Simulation summary

AgNi2F6 in P42/mnm was studied in r2SCAN+U, where its Bader volume averaged over Ag sites equals 14.8 Å^3, its Bader volume averaged over Ni sites equals 8.9 Å^3 and its Bader volume averaged over F sites equals 12.8 Å^3.